Simulation summary

Zr4Si2CN (P-3m1)
functional: PET-MAD-S 1.6 (machine-learned potential)
Voigt–Reuss–Hill shear modulus: 72.22 GPa
polycrystalline Young's modulus (Hill): 186.5 GPa
C$_{11}$: 215.5 GPa
C$_{12}$: 109.0 GPa
C$_{13}$: 120.6 GPa
C$_{33}$: 208.4 GPa

LaGd$_{2}$In$_{3}$ (#123)
functional: PET-OMat-S (machine-learned potential)
remark: doubtful: it relaxed to a cell whose proportions differ from the given one's by over 8%
Voigt–Reuss–Hill shear modulus: 23.51 GPa
polycrystalline Young's modulus (Hill): 60.98 GPa
C$_{11}$: 70.74 GPa
C$_{12}$: 32.93 GPa
C$_{13}$: 45.35 GPa
C$_{33}$: 61.75 GPa

TiNb3 (Fm-3m)
functional: MACE-MPA-0 (machine-learned potential)
Voigt–Reuss–Hill shear modulus: 6.61 GPa
polycrystalline Young's modulus (Hill): 19.51 GPa
C$_{11}$: 170.4 GPa
C$_{12}$: 114.9 GPa
C$_{44}$: 0.95 GPa
Poisson's ratio (Voigt–Reuss–Hill average): 0.476
measured: Ti0.25Nb0.75 (alloy, Im-3m): Young's modulus = 104 GPa (298 K, dynamic impact)

YZn$_{3}$Al$_{2}$ (#191)
functional: PET-OMat-S (machine-learned potential)
Voigt–Reuss–Hill shear modulus: 35.04 GPa
polycrystalline Young's modulus (Hill): 90.84 GPa
C$_{11}$: 117.2 GPa
C$_{12}$: 61.15 GPa
C$_{13}$: 40.12 GPa
C$_{33}$: 153.0 GPa

BaAlBr$_{6}$ (#225)
functional: MACE-MPA-0 (machine-learned potential)
Voigt–Reuss–Hill shear modulus: 4.01 GPa
polycrystalline Young's modulus (Hill): 11.16 GPa
C$_{11}$: 29.08 GPa
C$_{12}$: 11.43 GPa
C$_{44}$: 2.21 GPa
Poisson's ratio (Voigt–Reuss–Hill average): 0.393

Y3Zn4Al2 (C2/m)
functional: PET-OMat-S (machine-learned potential)
Voigt–Reuss–Hill shear modulus: 47.37 GPa
polycrystalline Young's modulus (Hill): 115.8 GPa
Poisson's ratio (Voigt–Reuss–Hill average): 0.223
v$_{L}$ (polycrystal): 5.055 km s⁻¹
polycrystalline transverse sound velocity: 3.020 km s⁻¹
θ$_{D}$ from the mean sound velocity: 362.5 K

MgZn3Hg2TeSSe4 (Cm), 1 + 1 superlattice
functional: PET-OMAD-S (machine-learned potential)
Voigt–Reuss–Hill shear modulus: 18.01 GPa
polycrystalline Young's modulus (Hill): 48.56 GPa
Γ-point frequency of the computational cell's topmost phonon branch: 348.5 cm^-1
Poisson's ratio (Voigt–Reuss–Hill average): 0.348
v$_{L}$ (polycrystal): 3.588 km s⁻¹
polycrystalline transverse sound velocity: 1.732 km s⁻¹

HfTiSi4C6 (Cm)
functional: PET-MAD-S 1.6 (machine-learned potential)
Voigt–Reuss–Hill shear modulus: 93.73 GPa
polycrystalline Young's modulus (Hill): 242.2 GPa
Poisson's ratio (Voigt–Reuss–Hill average): 0.292
v$_{L}$ (polycrystal): 8.055 km s⁻¹
polycrystalline transverse sound velocity: 4.364 km s⁻¹
θ$_{D}$ from the mean sound velocity: 641.4 K

MgPt3O8 (R-3m)
functional: HSE06+D3(BJ)
Voigt–Reuss–Hill shear modulus: 48.78 GPa
polycrystalline Young's modulus (Hill): 123.5 GPa
C$_{11}$: 343.6 GPa
C$_{12}$: 97.08 GPa
C$_{13}$: 28.85 GPa
C$_{33}$: 63.89 GPa

Ca$_{3}$PdAl$_{3}$Ge$_{2}$ (#189)
functional: PBEsol
Voigt–Reuss–Hill shear modulus: 49.77 GPa
polycrystalline Young's modulus (Hill): 121.2 GPa
C$_{11}$: 121.3 GPa
C$_{12}$: 35.77 GPa
C$_{13}$: 50.04 GPa
C$_{33}$: 130.9 GPa

CrAs$_{2}$ (#58)
functional: r²SCAN
remark: not the ground state; doubtful: it relaxed to a cell whose proportions differ from the given one's by over 8%
Voigt–Reuss–Hill shear modulus: 58.96 GPa
polycrystalline Young's modulus (Hill): 143.9 GPa
largest local spin magnetic moment μ$_{spin}$: 2.901 μB
Poisson's ratio (Voigt–Reuss–Hill average): 0.220
v$_{L}$ (polycrystal): 5.191 km s⁻¹
polycrystalline transverse sound velocity: 3.110 km s⁻¹

Na3PTe4 (Pmn21)
functional: PET-OMat-S (machine-learned potential)
Voigt–Reuss–Hill shear modulus: 6.68 GPa
polycrystalline Young's modulus (Hill): 17.67 GPa
Poisson's ratio (Voigt–Reuss–Hill average): 0.324
v$_{L}$ (polycrystal): 2.625 km s⁻¹
polycrystalline transverse sound velocity: 1.341 km s⁻¹
θ$_{D}$ from the mean sound velocity: 137.9 K

Pt$_{7}$Ni (#225)
functional: EAM (force field)
Voigt–Reuss–Hill shear modulus: 73.69 GPa
polycrystalline Young's modulus (Hill): 203.3 GPa
C$_{11}$: 349.8 GPa
C$_{12}$: 247.6 GPa
C$_{44}$: 94.14 GPa
Poisson's ratio (Voigt–Reuss–Hill average): 0.380

TaVMoRu (#216)
functional: PET-OMat-S (machine-learned potential)
Voigt–Reuss–Hill shear modulus: 102.8 GPa
polycrystalline Young's modulus (Hill): 268.3 GPa
C$_{11}$: 424.2 GPa
C$_{12}$: 132.1 GPa
C$_{44}$: 81.01 GPa
Poisson's ratio (Voigt–Reuss–Hill average): 0.305

Mn$_{3}$NiS$_{6}$ (#148)
functional: PET-OMat-S (machine-learned potential)
Voigt–Reuss–Hill shear modulus: 38.30 GPa
polycrystalline Young's modulus (Hill): 93.21 GPa
C$_{11}$: 129.0 GPa
C$_{12}$: 23.19 GPa
C$_{13}$: 27.79 GPa
C$_{33}$: 85.26 GPa

BaCdB2O5 (C2)
functional: SevenNet-0 (machine-learned potential)
Voigt–Reuss–Hill shear modulus: 18.04 GPa
polycrystalline Young's modulus (Hill): 47.64 GPa
Poisson's ratio (Voigt–Reuss–Hill average): 0.320
v$_{L}$ (polycrystal): 3.926 km s⁻¹
polycrystalline transverse sound velocity: 2.020 km s⁻¹
θ$_{D}$ from the mean sound velocity: 275.2 K